First-principles data

crystal	space group	functional	volume-normalized absorption cross section of a small nanosphere in water (400–700 nm) [μm²/μm³]	volume-normalized absorption cross section of a small nanosphere in water (700–1350 nm) [μm²/μm³]
B1 Bi2 O5	Cmc21	r2SCAN meta-GGA	9.2	14
Ga4 Pd1	P-421c	r2SCAN meta-GGA	8.6	2.2
Ba3Pd4Bi4	Immm	r²SCAN+rVV10	21	8.4
Ga1 Sn1 Ti6	Pm-3	r2SCAN meta-GGA	15	4.4
Ga1 Ge1 Pd6 Sr2	C2/m	r2SCAN meta-GGA	17	7.7
Ga1 Ir5 Sc6	Immm	r2SCAN meta-GGA	22	3.8
Ag1 Fe1 Ga1	P4/nmm	r2SCAN meta-GGA	17	7.3
Mg4 Sc1 Zr1	Pmmm	r2SCAN meta-GGA	30	4.5
Au6 Ba2 Ge1	P-3m1	r2SCAN meta-GGA	23	6.0
Au3 Ca1 Ga3	P21/m	r2SCAN meta-GGA	17	2.9
Ca2MgZn3Si4	P-4m2	r2SCAN meta-GGA	9.1	6.9
Au3 In4 Sn1 Sr2	P-4m2	r2SCAN meta-GGA	19	5.7
Cu4 Hf2 Pd3	C2/m	r2SCAN meta-GGA	11	5.7
IrCu3	P4/nmm	r2SCAN meta-GGA	13	2.9
Ba5 La1 Pt4	C2/m	r2SCAN meta-GGA	21	11
Au2 Cu1 Y3	P-3m1	r2SCAN meta-GGA	30	6.4
C5 La4 Ni3	C2/m	r2SCAN meta-GGA	22	6.8
Ba2 P1 Rh1	Amm2	r²SCAN+rVV10	17	3.4
HgSnSe	Cmcm	r²SCAN+rVV10	8.1	2.0
Ca1 Pd2 Zn2	I4/mmm	r2SCAN meta-GGA	30	3.9
Rh7 Si6 Ti4	Im-3m	r2SCAN meta-GGA	9.8	2.7
Ga7 Ni2 Sc3	Cmmm	r2SCAN meta-GGA	16	5.0
Fe6 Ge1 Si1	P4/mmm	r2SCAN meta-GGA	16	7.0
RuCu2Al3	P4/mmm	r2SCAN meta-GGA	16	5.4